Computed values

When the Fe-Pd compound Fe7Pd in Cmmm, no. 65 is calculated with PBE, the unit-cell volume (Z = 2) is 194.6 Å³.
We ran r²SCAN+rVV10 on GeO in P4/nmm and found that its unit-cell volume is 56.58 Å³ and its number of formula units Z is 2.
When the Y-Ni-Al compound YNiAl3 in Pnma, no. 62 is calculated with r2SCAN, the unit-cell volume is 347.0 Å³ and the number of formula units Z is 4.
We ran PET-MAD-S 1.6 (machine-learned potential) on Pb4Si4Ge3C5 in Imm2, no. 44 and found that its unit-cell volume is 606.5 Å³, its number of formula units Z is 2 and its volume per atom is 18.95 Å³.
We ran r²SCAN+U on γ-WO3 and found that its unit-cell volume (32 atoms) is 427.2 Å³.
We ran r2SCAN on NiMn3N antiperovskite and found that its unit-cell volume (Z = 1) is 58.40 Å³.
When strontium copper fluoride (SrCuF4) in I4/mcm, no. 140 is calculated with PBE, the unit-cell volume is 355.7 Å³ and the number of atoms in the cell is 24.
We ran rVV10 on Bi4Se4ICl3 in Cm, no. 8 and found that its unit-cell volume is 763.4 Å³ and its number of formula units Z is 2.
When CdS in P63mc is calculated with PET-MAD-S 1.6 (machine-learned potential), the unit-cell volume (Z = 4) is 202.8 Å³ and the volume per atom is 25.35 Å³.
We ran r²SCAN+rVV10 on lanthanum bismuth antimonide (La6Bi5Sb) in C2/m, no. 12 and found that its unit-cell volume (24 atoms) is 866.2 Å³.
When K2SO4 in Pnma is calculated with r²SCANh, the unit-cell volume (Z = 4) is 427.8 Å³.
When Na2Li2PdH4 in I4/mmm is calculated with r2SCAN, the unit-cell volume is 207.9 Å³, the number of atoms in the cell is 18 and the volume per atom is 11.55 Å³.